cubic Yb (ytterbium) [Fm-3m, cubic] by r²SCAN → spectral reflectance R(λ) at 450 nm 58 %, spectral reflectance R(λ) at 550 nm 60 %, spectral reflectance R(λ) at 633 nm 58 %, spectral reflectance R(λ) at 650 nm 57 %
tetragonal Ti2PtCu [P4/mmm, tetragonal] by r²SCAN → spectral reflectance R(λ) at 450 nm 48 %, spectral reflectance R(λ) at 550 nm 51 %, spectral reflectance R(λ) at 633 nm 57 %, spectral reflectance R(λ) at 650 nm 59 %
tetragonal LaGaGe2 [P4/mmm, tetragonal] by r²SCAN → spectral reflectance R(λ) at 450 nm 66 %, spectral reflectance R(λ) at 550 nm 72 %, spectral reflectance R(λ) at 633 nm 78 %, spectral reflectance R(λ) at 650 nm 78 %
orthorhombic La2Cu2Al [Immm, orthorhombic] by r²SCAN → spectral reflectance R(λ) at 450 nm 56 %, spectral reflectance R(λ) at 550 nm 63 %, spectral reflectance R(λ) at 633 nm 63 %, spectral reflectance R(λ) at 650 nm 62 %
orthorhombic YSc2Au4Si4 [Immm, orthorhombic] by r²SCAN → spectral reflectance R(λ) at 450 nm 47 %, spectral reflectance R(λ) at 550 nm 52 %, spectral reflectance R(λ) at 633 nm 51 %, spectral reflectance R(λ) at 650 nm 51 %
tetragonal Ta3Sn [P4/mmm, tetragonal] by r²SCAN → spectral reflectance R(λ) at 450 nm 53 %, spectral reflectance R(λ) at 550 nm 52 %, spectral reflectance R(λ) at 633 nm 54 %, spectral reflectance R(λ) at 650 nm 54 %
Eu2Pt2O7 pyrochlore by r²SCAN → spectral reflectance R(λ) at 450 nm 28 %, spectral reflectance R(λ) at 550 nm 24 %, spectral reflectance R(λ) at 633 nm 22 %, spectral reflectance R(λ) at 650 nm 22 %
cubic TiVWMn [F-43m, cubic] by r²SCAN → spectral reflectance R(λ) at 450 nm 58 %, spectral reflectance R(λ) at 550 nm 61 %, spectral reflectance R(λ) at 633 nm 58 %, spectral reflectance R(λ) at 650 nm 57 %
In5Ga6Sn [C2/m] by r²SCAN → spectral reflectance R(λ) at 450 nm 90 %, spectral reflectance R(λ) at 550 nm 89 %, spectral reflectance R(λ) at 633 nm 89 %, spectral reflectance R(λ) at 650 nm 88 %
orthorhombic AgZn2Ga [Imm2, orthorhombic] by r²SCAN → spectral reflectance R(λ) at 450 nm 79 %, spectral reflectance R(λ) at 550 nm 79 %, spectral reflectance R(λ) at 633 nm 81 %, spectral reflectance R(λ) at 650 nm 81 %
monoclinic PdAgAu [C2, monoclinic] by r²SCAN → spectral reflectance R(λ) at 450 nm 53 %, spectral reflectance R(λ) at 550 nm 58 %, spectral reflectance R(λ) at 633 nm 60 %, spectral reflectance R(λ) at 650 nm 61 %
orthorhombic Cs2HgI [Cmcm, orthorhombic] by r2SCAN+rVV10 → spectral reflectance R(λ) at 450 nm 8 %, spectral reflectance R(λ) at 550 nm 9 %, spectral reflectance R(λ) at 633 nm 12 %, spectral reflectance R(λ) at 650 nm 13 %
hexagonal La3Pd2Ga3 [P-62m, hexagonal] by r²SCAN → spectral reflectance R(λ) at 450 nm 53 %, spectral reflectance R(λ) at 550 nm 57 %, spectral reflectance R(λ) at 633 nm 63 %, spectral reflectance R(λ) at 650 nm 64 %
orthorhombic YSb2 [Cmce, orthorhombic] by r2SCAN+rVV10 → spectral reflectance R(λ) at 450 nm 43 %, spectral reflectance R(λ) at 550 nm 44 %, spectral reflectance R(λ) at 633 nm 48 %, spectral reflectance R(λ) at 650 nm 49 %
SrMn4F12 [Im-3m] by r2SCAN+U → spectral reflectance R(λ) at 450 nm 0.0 %, spectral reflectance R(λ) at 550 nm 5 %, spectral reflectance R(λ) at 633 nm 55 %, spectral reflectance R(λ) at 650 nm 57 %
orthorhombic Ba2Rh5B4 [Fmmm, orthorhombic] by r²SCAN → spectral reflectance R(λ) at 450 nm 40 %, spectral reflectance R(λ) at 550 nm 43 %, spectral reflectance R(λ) at 633 nm 48 %, spectral reflectance R(λ) at 650 nm 48 %
orthorhombic SrCaMg4Pt2 [Amm2, orthorhombic] by r²SCAN → spectral reflectance R(λ) at 450 nm 55 %, spectral reflectance R(λ) at 550 nm 59 %, spectral reflectance R(λ) at 633 nm 66 %, spectral reflectance R(λ) at 650 nm 67 %
orthorhombic Y6RhAg5 [Cmmm, orthorhombic] by r²SCAN → spectral reflectance R(λ) at 450 nm 34 %, spectral reflectance R(λ) at 550 nm 40 %, spectral reflectance R(λ) at 633 nm 50 %, spectral reflectance R(λ) at 650 nm 52 %
Sr2MgPt7P3 [I-4m2] by r²SCAN → spectral reflectance R(λ) at 450 nm 46 %, spectral reflectance R(λ) at 550 nm 54 %, spectral reflectance R(λ) at 633 nm 57 %, spectral reflectance R(λ) at 650 nm 59 %
Sc4HfIr5 [P4/mmm] by r²SCAN → spectral reflectance R(λ) at 450 nm 35 %, spectral reflectance R(λ) at 550 nm 47 %, spectral reflectance R(λ) at 633 nm 61 %, spectral reflectance R(λ) at 650 nm 63 %
monoclinic Ni5Cu2Ga2 [C2/m, monoclinic] by r²SCAN → spectral reflectance R(λ) at 450 nm 52 %, spectral reflectance R(λ) at 550 nm 58 %, spectral reflectance R(λ) at 633 nm 63 %, spectral reflectance R(λ) at 650 nm 64 %
tetragonal Ca5Ag2Zn [I4/mcm, tetragonal] by r²SCAN → spectral reflectance R(λ) at 450 nm 69 %, spectral reflectance R(λ) at 550 nm 75 %, spectral reflectance R(λ) at 633 nm 76 %, spectral reflectance R(λ) at 650 nm 76 %
hexagonal YRu3B2 [P6/mmm, hexagonal] by r²SCAN → spectral reflectance R(λ) at 450 nm 45 %, spectral reflectance R(λ) at 550 nm 42 %, spectral reflectance R(λ) at 633 nm 60 %, spectral reflectance R(λ) at 650 nm 63 %
tetragonal La5BiTe4 [I4/mmm, tetragonal] by r2SCAN+rVV10 → spectral reflectance R(λ) at 450 nm 22 %, spectral reflectance R(λ) at 550 nm 22 %, spectral reflectance R(λ) at 633 nm 24 %, spectral reflectance R(λ) at 650 nm 24 %
tetragonal LaCu2Ga2 [I4/mmm, tetragonal] by r²SCAN → spectral reflectance R(λ) at 450 nm 44 %, spectral reflectance R(λ) at 550 nm 44 %, spectral reflectance R(λ) at 633 nm 61 %, spectral reflectance R(λ) at 650 nm 63 %
orthorhombic SrSn [Cmcm, orthorhombic] by r²SCAN → spectral reflectance R(λ) at 450 nm 41 %, spectral reflectance R(λ) at 550 nm 48 %, spectral reflectance R(λ) at 633 nm 45 %, spectral reflectance R(λ) at 650 nm 44 %
Hf3InCN [P-3m1] by r²SCAN → spectral reflectance R(λ) at 450 nm 48 %, spectral reflectance R(λ) at 550 nm 53 %, spectral reflectance R(λ) at 633 nm 53 %, spectral reflectance R(λ) at 650 nm 53 %
cubic Al3Si [Pm-3m, cubic] by r²SCAN → spectral reflectance R(λ) at 450 nm 90 %, spectral reflectance R(λ) at 550 nm 90 %, spectral reflectance R(λ) at 633 nm 86 %, spectral reflectance R(λ) at 650 nm 86 %
monoclinic LiPb2PdO6 [P21/c, monoclinic] by r²SCAN → spectral reflectance R(λ) at 450 nm 28 %, spectral reflectance R(λ) at 550 nm 28 %, spectral reflectance R(λ) at 633 nm 25 %, spectral reflectance R(λ) at 650 nm 24 %
orthorhombic CaLaGa2 [Amm2, orthorhombic] by r²SCAN → spectral reflectance R(λ) at 450 nm 52 %, spectral reflectance R(λ) at 550 nm 52 %, spectral reflectance R(λ) at 633 nm 50 %, spectral reflectance R(λ) at 650 nm 49 %
hexagonal LaHfSn3 [P63/mmc, hexagonal] by r²SCAN → spectral reflectance R(λ) at 450 nm 51 %, spectral reflectance R(λ) at 550 nm 57 %, spectral reflectance R(λ) at 633 nm 57 %, spectral reflectance R(λ) at 650 nm 56 %
Ga4Al3 [P63/m] by r²SCAN → spectral reflectance R(λ) at 450 nm 86 %, spectral reflectance R(λ) at 550 nm 84 %, spectral reflectance R(λ) at 633 nm 86 %, spectral reflectance R(λ) at 650 nm 87 %